Within r2SCAN, Zn3Au4Ag2 [C2/m] is found to have a total DOS at the Fermi energy calculated with SOC of 0.23 per eV per atom. Within CHGNet 0.3.0+D3(BJ) (machine-learned potential), LaIBr2 [Cmc2_1] (-1% uniaxial strain along [100]) (remark: doubtful: it relaxed to a cell whose proportions differ from the given one's by over 8%; without LO-TO splitting) is found to have a highest-frequency Γ mode without LO–TO splitting of 119 cm-1. Li5NaCl6 [C2/m] was studied in r2SCAN, where its DOS effective mass m_d* of the conduction band equals 0.47 m_0, its 300 K effective density of conduction-band states N_C equals 8e+18 per cm³, its CB1–CB2 separation equals 0.58 eV, its hole effective mass equals 2.1 m_0, its hole DOS mass m_dh equals 8.2 m_0 and its valence-band effective DOS at 300 K equals 5.9e+20 per cm³. a perovskite IrSrO3(100) slab (outermost layer half a plane of Ir2O2, subsurface Sr, 2 O, 2 O, Sr and Ir2O2) was studied in r2SCAN, where its Ir magnetic moment (topmost sites, within atomic spheres) equals 0.32 μ_B. MoTaO4 [P2/c] (temperature: 300) was studied in r2SCAN+U, where its four-phonon scattering fraction for heat-carrying modes at 300 K from the Boltzmann transport equation with r2SCAN+U equals 3.3 % and its r2SCAN+U BTE phonon MFP at 50% thermal conductivity accumulation at 300 K equals 93.0 nm. ZrInCuS3 [Cmcm] was studied in r2SCAN, where its electron effective mass m_e* along the a direction equals 0.33 m_0, its m_e* along c equals 1.6 m_0 and its electron m* (∥ b) equals 4.7 m_0. L12-ordered Au3Cu was studied in r2SCAN, where its interband contribution to ε_2 at 3 eV equals 9.2 and its interband contribution to ε_2 at 5 eV equals 4.8. Al11Mn4 [P-1] was studied in r2SCAN, where its maximum local magnetic moment equals 2.62 μ_B, its μ_0M equals 0.12 T and its spin polarization ratio at the Fermi energy (absolute value) equals 10 %. Ba2AgAuTe2F2 [P-4m2] was studied in r2SCAN, where its m_h* (harmonic average over directions) equals 0.495 m_0. Within r2SCAN, PbHgYb [P6_3/mmc] is found to have a reflectance at a wavelength of 450 nm of 62 %, a reflectance at a wavelength of 550 nm of 62 %, a reflectance at a wavelength of 633 nm of 63 % and a reflectance at a wavelength of 650 nm of 64 %. ScMnY2S6 [P2_1/c] (at 300 K) was studied in r2SCAN, where its Λ_median of heat-carrying phonons equals 15 nm, its thermal-conductivity-weighted median phonon group velocity equals 2.5 km/s and its median τ_ph (heat carriers) equals 5.4 ps. Within r2SCAN shifted to the HSE06 gap, NpPrBaO6 [P-31c] is found to have a RI (long-wavelength limit) of 1.97, a clamped-ion dielectric permittivity ε(∞) of 3.88, a n(589 nm) of 2.03, a long-wavelength birefringence of 0.142, a birefringence at 589 nm of 0.156 and a V_d of 21. Y4SiSe3 [I4/mmm] was studied in r2SCAN, where its rigidity modulus equals 50.8 GPa, its Young's modulus equals 125 GPa, its Poisson's ratio σ equals 0.23, its density equals 5.30 g cm⁻³, its bulk modulus (K) equals 78.6 GPa and its universal elastic anisotropy index equals 0.90. In3CsCl8 [P-3m1] was studied in HSE06, where its theoretical smallest direct gap equals 3.71 eV and its bandgap calculated with spin–orbit coupling (SOC) equals 3.45 eV. W2ZrO7 [Pc] was studied in r2SCAN+rVV10, where its density equals 8.01 g cm⁻³, its formation energy ΔE_cp relative to the most competing phases equals 44 meV atom⁻¹, its atomization energy per atom equals 6.96 eV per atom and its DOS at the Fermi level equals 0.11 per eV per atom. Within r2SCAN, Ti2Ta3B6 [Cmmm] is found to have a real permittivity ε′ at 633 nm of 1.9 and a dielectric loss factor ε″ at 633 nm wavelength of 19.